First-principles data

Ag2CaSiTe4 in I-42m, #121 / r²SCAN+rVV10 / field gradient Vzz (Ag): 2.53 ×10²¹ V/m² / field gradient's asymmetry (Ag): 0.00 / field gradient Vzz (Ca): 3.50 ×10²¹ V/m² / field gradient's asymmetry (Ca): 0.00 / quadrupole coupling size (Ca): 3.45 MHz / highest NQR line (Ca): 0.740 MHz
F6MnSi in R-3, #148 / r²SCAN+U / field gradient Vzz (F): 13.8 ×10²¹ V/m² / field gradient's asymmetry (F): 0.15
AgCoF3 (silver cobalt fluoride) in P-1, #2 / r²SCAN+U / field gradient Vzz (Ag): -1.65 ×10²¹ V/m² / field gradient's asymmetry (Ag): 0.39 / field gradient Vzz (Co): 9.00 ×10²¹ V/m² / field gradient's asymmetry (Co): 0.20 / quadrupole coupling size (Co): 91.4 MHz / highest NQR line (Co): 19.5 MHz
Pd4Cu3Al2 in P-3m1 / r2SCAN / field gradient Vzz (Al): 0.83 ×10²¹ V/m² / field gradient's asymmetry (Al): 0.00 / quadrupole coupling size (Al): 2.95 MHz / highest NQR line (Al): 0.886 MHz
ZnMn3O7·3H2O in R-3 / r²SCAN+U+rVV10 / field gradient Vzz (Zn): 0.27 ×10²¹ V/m² / field gradient's asymmetry (Zn): 0.00 / quadrupole coupling size (Zn): 0.806 MHz / highest NQR line (Zn): 0.242 MHz / field gradient Vzz (Mn): 1.77 ×10²¹ V/m² / field gradient's asymmetry (Mn): 0.69
DyCoGe (dysprosium cobalt germanide) in Pnma, #62 / r2SCAN / field gradient Vzz (Co): -5.19 ×10²¹ V/m² / field gradient's asymmetry (Co): 0.62 / quadrupole coupling size (Co): 52.8 MHz / highest NQR line (Co): 10.8 MHz / field gradient Vzz (Ge): -4.21 ×10²¹ V/m² / field gradient's asymmetry (Ge): 0.58
LaBi2RuO8 (lanthanum bismuth ruthenium oxide) in Cmmm, #65 / r2SCAN / field gradient Vzz (La): 16.5 ×10²¹ V/m² / field gradient's asymmetry (La): 0.16 / quadrupole coupling size (La): 82.3 MHz / highest NQR line (La): 17.6 MHz / field gradient Vzz (Bi): -30.7 ×10²¹ V/m² / field gradient's asymmetry (Bi): 0.67
Ag-Zn-Ga compound Ag7Zn2Ga2 in Imm2, #44 / r2SCAN / field gradient Vzz (Ga): 3.92 ×10²¹ V/m² / field gradient's asymmetry (Ga): 0.23 / quadrupole coupling size (Ga): 16.2 MHz / highest NQR line (Ga): 8.18 MHz
C12H12MnN10O2S2 in P21/c, #14 / r²SCAN+rVV10 / field gradient Vzz (Mn): -2.66 ×10²¹ V/m² / field gradient's asymmetry (Mn): 0.75 / quadrupole coupling size (Mn): 21.3 MHz / highest NQR line (Mn): 5.86 MHz / field gradient Vzz (O): -13.7 ×10²¹ V/m² / field gradient's asymmetry (O): 0.76
C2H8Br3CuNO in P-1, #2 / r²SCAN+rVV10 / field gradient Vzz (N): 1.60 ×10²¹ V/m² / field gradient's asymmetry (N): 0.42 / quadrupole coupling size (N): 0.789 MHz / highest NQR line (N): 0.675 MHz / field gradient Vzz (Cu): -12.2 ×10²¹ V/m² / field gradient's asymmetry (Cu): 0.21
Ca-Fe-Al compound CaFe2Al3 in Cmcm, #63 / r2SCAN / field gradient Vzz (Ca): -2.91 ×10²¹ V/m² / field gradient's asymmetry (Ca): 0.17 / quadrupole coupling size (Ca): 2.87 MHz / highest NQR line (Ca): 0.613 MHz / field gradient Vzz (Fe): -6.60 ×10²¹ V/m² / field gradient's asymmetry (Fe): 0.55
Y-Sc-Ir compound Y3Sc4Ir4 in Immm, #71 / r2SCAN / field gradient Vzz (Sc): -0.91 ×10²¹ V/m² / field gradient's asymmetry (Sc): 0.49 / quadrupole coupling size (Sc): 4.87 MHz / highest NQR line (Sc): 1.02 MHz
K4LaNp3O12 (potassium lanthanum neptunium oxide) in C2/m, #12 / r²SCAN+U / field gradient Vzz (La): 2.14 ×10²¹ V/m² / field gradient's asymmetry (La): 0.09 / quadrupole coupling size (La): 10.7 MHz / highest NQR line (La): 2.28 MHz
Rh-Co-Sn compound Rh2CoSn in I4/mmm, #139 / r2SCAN / field gradient Vzz (Sn): -1.62 ×10²¹ V/m² / field gradient's asymmetry (Sn): 0.00
C16H12N2O in P21, #4 / r²SCAN+rVV10 / field gradient Vzz (O): -16.6 ×10²¹ V/m² / field gradient's asymmetry (O): 0.09 / quadrupole coupling size (O): 10.3 MHz / highest NQR line (O): 3.08 MHz
Sr-Pd-Ga compound Sr3Pd4Ga4 in I-43m, #217 / r2SCAN / field gradient Vzz (Sr): -13.5 ×10²¹ V/m² / field gradient's asymmetry (Sr): 0.00 / quadrupole coupling size (Sr): 99.2 MHz / highest NQR line (Sr): 16.5 MHz / field gradient Vzz (Pd): -1.43 ×10²¹ V/m² / field gradient's asymmetry (Pd): 0.00